orthorhombic rubidium tetrathiophosphate (space group Pnma) by r2SCAN+rVV10 => rms atomic displacement of rubidium per Cartesian direction at 298 K 0.173 Å, rms atomic displacement of phosphorus per Cartesian direction at 298 K 0.124 Å, rms atomic displacement of sulfur per Cartesian direction at 298 K 0.151 Å
CInZr2 MAX phase (space group P6_3/mmc) by r²SCAN => rms atomic displacement of zirconium per Cartesian direction at 298 K 0.057 Å, rms atomic displacement of indium per Cartesian direction at 298 K 0.092 Å, rms atomic displacement of carbon per Cartesian direction at 298 K 0.067 Å
Ba2AlSbO6 (space group Fm-3m) by r²SCAN => rms atomic displacement of barium per Cartesian direction at 298 K 0.063 Å, rms atomic displacement of aluminum per Cartesian direction at 298 K 0.067 Å, rms atomic displacement of antimony per Cartesian direction at 298 K 0.048 Å, rms atomic displacement of oxygen per Cartesian direction at 298 K 0.073 Å
Au3P11 (space group Cm) by r²SCAN => rms atomic displacement of gold per Cartesian direction at 298 K 0.147 Å, rms atomic displacement of phosphorus per Cartesian direction at 298 K 0.087 Å